[r2SCAN meta-GGA] Ta₅Ru₃ (No. 65): R at λ = 450 nm = 60 %, R at λ = 550 nm = 62 %, R at λ = 633 nm = 63 %, R at λ = 650 nm = 63 %
[r2SCAN meta-GGA] Pd3AuSb6Te2 (R-3): R at λ = 450 nm = 60 %, R at λ = 550 nm = 61 %, R at λ = 633 nm = 61 %, R at λ = 650 nm = 60 %
[r2SCAN meta-GGA] Ta₂Nb₅Mo (No. 139): R at λ = 450 nm = 55 %, R at λ = 550 nm = 54 %, R at λ = 633 nm = 56 %, R at λ = 650 nm = 56 %
[r2SCAN meta-GGA] Ba2Pt3CuSb4 (P-4m2): R at λ = 450 nm = 40 %, R at λ = 550 nm = 41 %, R at λ = 633 nm = 42 %, R at λ = 650 nm = 44 %
[r2SCAN meta-GGA] Y3Mg2RhIr2In (Amm2): R at λ = 450 nm = 55 %, R at λ = 550 nm = 54 %, R at λ = 633 nm = 55 %, R at λ = 650 nm = 56 %
[r2SCAN meta-GGA] Zn₂InGa₉ (No. 191): R at λ = 450 nm = 86 %, R at λ = 550 nm = 86 %, R at λ = 633 nm = 85 %, R at λ = 650 nm = 85 %
[r2SCAN meta-GGA] Mg5Rh4Au (P4/mmm): R at λ = 450 nm = 59 %, R at λ = 550 nm = 61 %, R at λ = 633 nm = 64 %, R at λ = 650 nm = 64 %
[r2SCAN meta-GGA] Zr₂Co₃Ni (No. 166): R at λ = 450 nm = 57 %, R at λ = 550 nm = 59 %, R at λ = 633 nm = 62 %, R at λ = 650 nm = 62 %